Q: What does HSE06 give for AuAl (space group P2$_{1}$/m, monoclinic)?
A: The unit-cell volume (Z = 4) is 136.7 Å³.

Q: What does PET-OMat-S (machine-learned potential) give for BP (space group P63/mmc)?
A: The unit-cell volume is 41.50 Å³ and the number of formula units Z is 2.

Q: What does LDA give for YGaN$_{2}$ (space group P3m1, trigonal)?
A: The unit-cell volume is 57.20 Å³ and the number of atoms in the cell is 4.

Task: estimate the r2SCAN result for ScPd$_{2}$Zn$_{2}$ (space group P$\bar{3}$m1, trigonal).
Answer: unit-cell volume 86.92 Å³ and number of atoms in the cell 5

Task: estimate the r2SCAN+D3(BJ)-ATM result for Hf$_{3}$WO$_{8}$ (space group Immm, orthorhombic).
Answer: unit-cell volume 293.1 Å³, number of atoms in the cell 24 and volume per atom 12.21 Å³

Q: What does BLYP give for Mg3AlGaO6 (space group R3m)?
A: The unit-cell volume (hexagonal axes) is 383.5 Å³, the number of formula units Z is 3 and the volume per atom is 11.62 Å³.

Q: What does r2SCAN+U give for CoRh$_{2}$IrO$_{8}$ (space group P2/m, monoclinic)?
A: The unit-cell volume (12 atoms) is 120.4 Å³.

Task: estimate the r2SCAN+rVV10 result for Tl$_{2}$BeCl$_{4}$ (space group P2$_{1}$/m, monoclinic).
Answer: unit-cell volume 362.6 Å³ and number of formula units Z 2

Task: estimate the PET-OMat-S (machine-learned potential) result for beta-WB (space group Cmcm).
Answer: unit-cell volume 84.02 Å³, number of formula units Z 4 and volume per atom 10.50 Å³

Task: estimate the r2SCANh result for rock-salt KCl (space group Fm-3m).
Answer: unit-cell volume (8 atoms) 249.0 Å³ and volume per atom 31.12 Å³

Task: estimate the r2SCAN result for Tm$_{2}$Ni$_{12}$As$_{7}$ (space group P$\bar{6}$, hexagonal).
Answer: unit-cell volume 281.2 Å³ and number of formula units Z 1

Q: What does PET-OMat-S (machine-learned potential) give for DyRh2Si2 (space group I4/mmm, tetragonal)?
A: The unit-cell volume (Z = 2) is 164.4 Å³ and the volume per atom is 16.44 Å³.

Task: estimate the PBEsol result for AgCuSn2 (space group P4/mmm).
Answer: unit-cell volume (Z = 1) 77.95 Å³

Task: estimate the PBEsol result for V$_{2}$Ir$_{3}$Zn (space group P4/mmm, tetragonal).
Answer: unit-cell volume (Z = 1) 81.13 Å³ and volume per atom 13.52 Å³

Task: estimate the r2SCAN+rVV10 result for Rb$_{2}$IF (space group P4/nmm, tetragonal).
Answer: unit-cell volume (8 atoms) 276.7 Å³

Q: What does r2SCAN give for ScMn$_{6}$GaGe$_{5}$ (space group P$\bar{6}$m2, hexagonal)?
A: The unit-cell volume is 186.0 Å³ and the number of atoms in the cell is 13.

Task: estimate the rev-vdW-DF2 result for Ga2Bi2Se5 (space group P-3m1).
Answer: unit-cell volume (9 atoms) 228.6 Å³

Task: estimate the r2SCAN+SOC result for Sr$_{4}$SbAs (space group P4/mmm, tetragonal).
Answer: unit-cell volume 221.7 Å³, number of formula units Z 1 and volume per atom 36.95 Å³

Task: estimate the HSE06 result for YIn$_{4}$ (space group P2$_{1}$/m, monoclinic).
Answer: unit-cell volume 250.8 Å³ and number of formula units Z 2

Task: estimate the optB86b-vdW result for Pb$_{5}$As$_{4}$ (space group P$\bar{3}$m1, trigonal).
Answer: unit-cell volume (Z = 1) 248.4 Å³

Task: estimate the LDA result for C (space group I4/mmm, tetragonal).
Answer: unit-cell volume 26.52 Å³ and number of atoms in the cell 4

Task: estimate the r2SCANh result for BiPS$_{4}$ (space group Ibca, orthorhombic).
Answer: unit-cell volume 2378 Å³, number of formula units Z 16 and volume per atom 24.77 Å³

Task: estimate the r2SCAN result for Rh$_{3}$Zn$_{4}$ (space group R$\bar{3}$, rhombohedral).
Answer: unit-cell volume (hexagonal axes) 560.3 Å³, number of formula units Z 6 and volume per atom 13.34 Å³

Q: What does r2SCAN give for Cs$_{4}$BiAsSb$_{4}$ (space group Fmm2, orthorhombic)?
A: The unit-cell volume is 1959 Å³ and the number of formula units Z is 4.